Compound & Space group & Functional & Calculated E_gap [eV] \\
\hline
tetragonal Ag5F4Se & I4/m & r²SCAN & 0.0 \\